Simulation summary

| Compound | Space group | Method | Energy of the lowest bright exciton [eV] |
|---|---|---|---|
| trigonal SrNiSO6 | P312, trigonal | HSE06+BSE | 2.341 |